Computed values

Within r2SCAN+rVV10, gadolinium monotelluride [No. 225] is found to have a Raman efficiency (strongest line) of 0 ×10⁻⁹ per cm per sr and a Raman scattering efficiency integrated over the whole spectrum of 0 ×10⁻⁹ per cm per sr.